DFT results

InN$_{5}$Sc$_{4}$ (No. 166) by PBE -> unit cell volume (hexagonal axes) 353.3 Å³, number of formula units Z 3
BaO (No. 186) by rigid-ion Morse (force field) (remark: doubtful: it relaxed to a cell whose proportions differ from the given one's by over 8%) -> unit cell volume (8 atoms) 196.3 Å³
Ag$_{3}$Cl$_{8}$Ni (No. 148) by r²SCAN+U -> unit cell volume (hexagonal axes, 36 atoms) 852.5 Å³
ordered ScIn$_{0.5}$Al$_{0.5}$ (No. 47) by r2SCAN -> unit cell volume 83.16 Å³, number of atoms in the cell 4
PbZnSeTe (P3m1) by PBE -> unit cell volume (4 atoms) 138.4 Å³
AgGeSeF (P4/nmm) by PET-MAD-S 1.6 (machine-learned potential) -> unit cell volume 140.8 Å³, number of atoms in the cell 8
ordered BeTe$_{0.25}$S$_{0.75}$ (No. 6) by r²SCAN+D3(BJ) -> unit cell volume 142.3 Å³, number of atoms in the cell 8, volume per atom 17.79 Å³
rutile HfO$_{2}$ (No. 136) by PBEsol+U -> unit cell volume (6 atoms) 74.22 Å³, volume per atom 12.37 Å³
AgAs$_{2}$Na$_{5}$ (No. 166) by PET-OMat-S+D3(BJ) (machine-learned potential) -> unit cell volume (hexagonal axes, 24 atoms) 543.3 Å³
EuIn$_{9}$Ir$_{2}$ (No. 191) by PBE+U -> unit cell volume (Z = 1) 301.3 Å³
Al$_{3}$Se$_{4}$Te$_{2}$Tl$_{3}$ (No. 8) by PET-OMAD-S+D3(BJ) (machine-learned potential) -> unit cell volume (Z = 2) 665.4 Å³, volume per atom 27.72 Å³
ErGa$_{3}$PdV (No. 63) by PBE -> unit cell volume (Z = 4) 425.3 Å³, volume per atom 17.72 Å³
Hg$_{4}$O$_{8}$Sr$_{3}$Zn (No. 166) by PBEsol -> unit cell volume (hexagonal axes, 48 atoms) 864.6 Å³
S$_{2}$Sn$_{3}$ (No. 11) by vdW-DF-cx -> unit cell volume 264.2 Å³, number of formula units Z 2
rock-salt ClNa by r2SCAN -> unit cell volume (8 atoms) 175.0 Å³
CaFeTe$_{4}$Y (No. 25) by r2SCAN -> unit cell volume (Z = 1) 234.9 Å³, volume per atom 33.56 Å³
Li2ZnSi3 (P3m1) by PBE -> unit cell volume 94.39 Å³, number of formula units Z 1
PdSi$_{2}$Zr$_{6}$ (No. 189) by optB88-vdW -> unit cell volume 179.6 Å³, number of atoms in the cell 9
S$_{2}$Sc$_{3}$Te$_{2}$ (No. 12) by r²SCAN+rVV10 -> unit cell volume 328.7 Å³, number of atoms in the cell 14, volume per atom 23.48 Å³
GaNi$_{2}$O$_{6}$Sb (No. 146) by PBEsol -> unit cell volume (hexagonal axes) 306.1 Å³, number of formula units Z 3
CNi$_{2}$ (No. 140) by AM05 -> unit cell volume 100.6 Å³, number of atoms in the cell 12
In$_{3}$Zr (No. 139) by PBEsol -> unit cell volume 174.2 Å³, number of formula units Z 2
Rh$_{2}$SbTe$_{2}$ (No. 194) by r²SCAN+rVV10 -> unit cell volume (Z = 2) 220.9 Å³
BaPb2F6 (I4/mmm) by HSEsol -> unit cell volume 317.3 Å³, number of atoms in the cell 18, volume per atom 17.63 Å³